DFT-r2SCAN run on ZrRhPdAl [F-43m] finished: optical absorption per unit volume of a small spherical particle in water between 400 and 700 nm = 13 μm²/μm³, optical absorption per unit volume of a small spherical particle in water between 700 and 1350 nm = 8.8 μm²/μm³
r2SCAN+rVV10 run on La4SbAs2Se [P2/m] finished: unscreened free-carrier plasma energy ħω_p = 3.19 eV, lowest bulk plasmon energy = 0.97 eV, width of the transparency window above the plasmon = 0.28 eV, αs (opaque sample) = 67 %, visible light transmittance of a 10 nm film = 48 %, width of the photon-energy range with hyperbolic dispersion = 0.00 eV
PBE0, of the electrons alone, at long wavelengths run on SrIF5 [Cm] finished: double refraction = 0.228, optical index n = 1.628
r2SCAN+rVV10 run on SrTeBr6 [C2/m] finished: number of electrons in occupied 5s states per Te atom = 2.0, normalized first moment of the occupied Te 5s projected density of states about the VBM = -10.78 eV, number of electrons in occupied 5p states per Te atom = 2.8, number of electrons in occupied 4p states per Br atom = 5.5, normalized first moment of the occupied Br 4p projected density of states about the VBM = -1.40 eV
DFT-PBEsol run on Ga5N2As3 [R3m], P = 3 GPa finished: lowest optical phonon frequency at Γ (imaginary shown as negative) = 42.25 cm^-1
r2SCAN+rVV10 run on ThNI [P4/nmm] finished: enthalpy of formation = -2.06 eV/atom
DFT-r2SCAN run on Sc5Mg2Pd2In [P4/mbm] finished: Re(ε) at 633 nm = -1.3, imaginary permittivity ε″ at 633 nm = 15
DFT-r2SCAN run on Ti6CBi [R-3m] finished: shear modulus G = 75.7 GPa, Young modulus = 190 GPa, lateral contraction ratio ν = 0.25, volumetric mass density = 6.28 g/cm³, bulk modulus under hydrostatic loading = 128 GPa, universal anisotropy index A^U = 0.06
r2SCAN+rVV10 shifted to the HSE06 gap run on RbLiPaS3 [P21/m] finished: RI at 589 nm (vibration direction 33° from a) = 2.03, principal refractive index at 589 nm (54° from b) = 2.32, principal refractive index at 589 nm (36° from b) = 2.35
DFT-r2SCAN run on KBe2BO3Cl2 [R32] finished: hole conductivity effective mass (directional harmonic mean) = 2.074 m_0
DFT-r2SCAN run on Ni4GaGe3 [Pmc21] finished: Ga-site Vzz = 6.88 ×10²¹ V/m², ηQ(Ga) = 0.96, magnitude of the Ga quadrupole coupling constant = 28.5 MHz, maximum gallium nuclear quadrupole resonance (NQR) frequency = 16.3 MHz
MS1 run on Re3Se4Te2 [P3m1], P = 3 GPa finished: N(E) within ~0.2 eV of EF = 0.874 states/eV per atom
r2SCAN+rVV10 run on Al4(P2S6)3 [C2] finished: shortest P–S distance = 2.00 Å, shortest Al–S distance = 2.42 Å
DFT-PBEsol run on VSn intermetallic [P213] finished: N(E) within ~0.2 eV of EF = 0.705 states/eV per atom, polycrystalline shear modulus in the Voigt-Reuss-Hill approximation = 38.49 GPa, modulus of elasticity (Hill average) = 105.5 GPa, elastic tensor component C11 = 214.9 GPa, elastic tensor component C12 = 95.72 GPa, elastic tensor component C44 = 28.53 GPa
vdW-DF2 run on In3Bi2SbS6 [Cm] finished: enthalpy of formation = -0.51 eV/atom
DD-r2SCANH with spin-orbit coupling run on Li2TeCl6 [P-31m] finished: excess of the smallest direct bandgap over the fundamental bandgap at the DD-r2SCANH level = 0.00 eV